First-principles data

Q: What does DD-RSH-CAM give for phosphorus pentoxide (P₄O₁₀) (I4̄3m)?
A: The calculated difference between the lowest direct and fundamental band gaps (E_dir − Eg) in DD-RSH-CAM is 0.17 eV.

Task: estimate the DD-RSH-CAM with spin-orbit coupling result for AgGa6Br6Cl5 (P1).
Answer: calculated difference between the lowest direct and fundamental band gaps (E_dir − Eg) in DD-RSH-CAM 0.00 eV